First-principles data

## Al2CS in R-3m
r²SCAN+rVV10 results
theoretical density: 2.65 g/cc
energy relative to competing phases: -27 meV/atom
cohesive energy Ec: 5.30 eV per atom

## Ca4P in Pm-3m
r²SCAN+rVV10 results
theoretical density: 1.75 g/cc

## Sb4MnSe8 in R-3m
DFT (PBEsol) results
theoretical density: 6.020 g/cc
average distance from each atom to its closest neighbor: 2.692 Å
unit-cell edge length a: 7.781 Å
lattice constant c: 18.52 Å
mean distance between the antimony site and the 6 closest atoms: 2.824 Å

## amorphous Ta71Ti23Ba6 oxide
r²SCAN+rVV10 results
remark: a learned potential made the glass
mass per unit volume: 6.73 g/cc

## V6Si7As5 in Cmm2
r2SCAN meta-GGA results
theoretical density: 5.73 g/cc
energy relative to competing phases: 36 meV/atom
cohesive energy Ec: 4.60 eV per atom
electronic DOS g(EF): 0.32 per eV per atom

## amorphous Si0.77Ca0.23O0.674N0.73
r²SCAN+rVV10 results
remark: a learned potential made the glass
mass per unit volume: 2.82 g/cc

## Zn12Ru3Fe in Amm2
DFT (PBEsol) results
theoretical density: 9.035 g/cc
average distance from each atom to its closest neighbor: 2.601 Å
unit-cell edge length a: 5.237 Å
lattice parameter b: 5.238 Å
lattice constant c: 15.32 Å
mean Ru–neighbor distance (12 nearest neighbors): 2.655 Å

## TbCdGa in P-62m
r2SCAN meta-GGA results
theoretical density: 8.57 g/cc
energy relative to competing phases: -32 meV/atom
electronic DOS g(EF): 0.12 per eV per atom

## Bi3MnCa6N2 in I4/mmm
r²SCAN+rVV10 results
theoretical density: 5.47 g/cc
energy relative to competing phases: 30 meV/atom
cohesive energy Ec: 3.90 eV per atom
electronic DOS g(EF): 0.18 per eV per atom

## In2MgSrO5 in Pbam
r2SCAN meta-GGA results
theoretical density: 6.00 g/cc
energy relative to competing phases: 89 meV/atom
cohesive energy Ec: 4.82 eV per atom

## FeCuYBaO5 in P4mm
r2SCAN meta-GGA results
theoretical density: 6.14 g/cc
energy relative to competing phases: -7 meV/atom
cohesive energy Ec: 5.65 eV per atom

## In3GaP4 in P-43m
r²SCAN+rVV10 results
theoretical density: 4.65 g/cc
energy relative to competing phases: 18 meV/atom
cohesive energy Ec: 3.52 eV per atom

## amorphous 48.8Al2O3-37.4SiO2-13.8Ta2O5 (mol%)
r²SCAN+rVV10 results
remark: a learned potential made the glass
density (d): 4.000 g/cc
modulus of elasticity: 112.479 GPa
average cation CN: 4.573
average distance between bonded atoms: 1.801 Å
energy of formation: -3.083 eV per atom

## In2La in Imma
r2SCAN meta-GGA results
theoretical density: 7.17 g/cc
energy relative to competing phases: -14 meV/atom
cohesive energy Ec: 3.58 eV per atom
electronic DOS g(EF): 0.43 per eV per atom

## PbWTi in P4/nmm
r2SCAN meta-GGA results
theoretical density: 11.64 g/cc
cohesive energy Ec: 5.11 eV per atom
electronic DOS g(EF): 0.561 per eV per atom

## MoCr3H4 in P63/mmc
r2SCAN meta-GGA results
theoretical density: 6.66 g/cc
cohesive energy Ec: 3.09 eV per atom
electronic DOS g(EF): 0.40 per eV per atom